DFT results

[r2SCAN+SOC] rhombohedral Sb2TeSe2 (R3m, no. 160), conduction electrons (remark: The undoped crystal's own electrons and holes change the coefficient by 10 μV/K or more up to 10¹⁹ per cm³ at 600 K and up to 10¹⁹ at 900 K, and the second set's often at heavier doping and lower temperature too. Those values, of which some even have their sign reversed, hang on the gap, and on giving electrons and holes the same relaxation time. r2SCAN usually makes a gap too narrow. HSE06 gives these bands a gap of 0.32 eV): highest power factor over relaxation time (600 K) = 38 ×10¹⁰ W/(m K² s), highest power factor over relaxation time (900 K) = 69 ×10¹⁰ W/(m K² s)
[HISS] tetragonal NiCuO2 (I4122, no. 98), (100) in-plane biaxial strain of +3%, no out-of-plane cell relaxation: density of states within about 0.2 eV of the Fermi level = 0.365 states/eV per atom, energy relative to the unstrained cell = 25.83 meV/atom, mean in-plane stress, positive in tension = 12.82 GPa
[r2SCAN meta-GGA] L10 NiCu (P4/mmm): contrast of the reflectance between polarisations at 633 nm = 0 points, redness a* less yellowness b* = -2.0
[r2SCAN meta-GGA] orthorhombic TiCu2S3 (Cmc21, no. 36): mean Bader charge (Cu) = 0.59 e, mean Bader charge (Ti) = 1.75 e, mean Bader charge (S) = -0.98 e
[r2SCAN with HSE06 band edges] LiNbO3-type TiZnO3, H interstitial: unpaired electrons (charge +1) = 0.00, unpaired electrons (charge 0) = 1, unpaired electrons (charge -1) = 0.00
[r2SCAN meta-GGA] rhombohedral Al7Ni2La3 (R-3m, no. 166): elastic constant (C11) = 148 GPa, elastic constant (C12) = 42.3 GPa, elastic constant (C13) = 55.6 GPa, elastic constant (C33) = 151 GPa, elastic constant (C44) = 59.6 GPa, elastic constant (C14) = -6.9 GPa
[r2SCAN+U] monoclinic ULaSr2O6 (P21/c, no. 14): electron effective mass = 2.30 electron masses
[r2SCAN shifted to the HSE06 gap] Sn4O(PO4)2 (P21/c): refractive index at long wavelengths = 1.98, electronic permittivity = 3.92, refractive index at 589 nm = 2.05, birefringence at long wavelengths = 0.049, birefringence at 589 nm = 0.052, Abbe number = 19
[r2SCAN meta-GGA] monoclinic Pd2Ca2Sb (C2/c, no. 15): formation energy = -0.91 eV per atom
[r2SCAN+rVV10] rhombohedral BiAc3Rb4S8 (R-3m, no. 166): energy above hull = 7 meV/atom, cohesive energy = 4.49 eV/atom, density = 4.91 g/cm³, formation energy with spin-orbit coupling = -1.841 eV/atom
[r2SCAN+U+rVV10] monoclinic VO3H2 (C2/c, no. 15): formation energy = -1.78 eV per atom
[PET-OMAD-S (machine-learned potential)] cubic SnLa3P4 (Pm-3m, no. 221): shear modulus (Hill average) = 18.80 GPa, Young's modulus (Hill average) = 51.98 GPa, highest zone-centre vibration of the computed cell = 205.6 cm⁻¹, Poisson's ratio (Hill average) = 0.383, longitudinal speed of sound in a polycrystal = 4.337 km/s, transverse speed of sound in a polycrystal = 1.891 km/s
[HSE06, on the structure from r2SCAN+U] orthorhombic Ta2NiO6 (Pbcn, no. 60): electronic permittivity = 4.84
[r2SCAN+SOC] orthorhombic PtRuCrW (Pmmm, no. 47): magnetic anisotropy constant = 0.22 MJ/m³, magnetic anisotropy energy = 0.076 meV per magnetic atom
[r2SCAN meta-GGA] YRhSi (Pnma): volume = 18.0 Å³ per atom
[r2SCAN+rVV10] cubic BiPr (Fm-3m, no. 225): shear modulus = 33.3 GPa, Young's modulus = 83.3 GPa, Poisson ratio = 0.25, density = 8.38 g/cm³, hydrostatic bulk modulus = 55.9 GPa, universal anisotropy index = 1.6
[r2SCAN meta-GGA] orthorhombic MgSi2O5 (Pbcn, no. 60): calculated band gap = 5.74 eV
[PBEsol+DMFT] cubic PdPtHfMg (F-43m, no. 216): largest lasting moment of a d shell in the paramagnet = 0.012 μB, largest instantaneous moment of a d shell = 0.708 μB, mass enhancement of the quasiparticles = 1.005
[r2SCAN+U+rVV10] Zn2MnBr6 (Ibam): largest spin moment within a sphere = 4.45 μB
[GGA-PBEsol] rhombohedral Zr9Hf3O4 (R32, no. 155), neutral B interstitial, 32-atom supercell: density of states within about 0.4 eV of the Fermi level = 0.638 states/eV per atom
[r2SCAN meta-GGA] Ti4MoC4 (I4/m), (001) surface, ending in Ti4MoC4 over Ti4MoC4: work function = 3.99 eV
[r2SCAN+rVV10] monoclinic CrPSe3S (C2/m, no. 12): vibrational free energy (50 K) = 40 meV/atom, vibrational free energy (100 K) = 36 meV/atom, vibrational free energy (200 K) = 19 meV/atom, vibrational free energy (298 K) = -8 meV/atom, vibrational free energy (600 K) = -133 meV/atom, vibrational free energy (1000 K) = -356 meV/atom
[HSE06+D3] chalcopyrite GaCuTe2 (I-42d, no. 122): calculated least direct gap = 1.58 eV; vs experimental value: band gap 1.18 eV (chalcopyrite)
[GGA-PBEsol] T′-La2CuO4 (I4/mmm), Ti substituting for La, 1 in 10: lattice constant a = 3.943 Å, lattice constant c = 12.31 Å, mean distance from the doped site to its 4 nearest neighbours = 1.899 Å, change in volume per atom = -2.457 %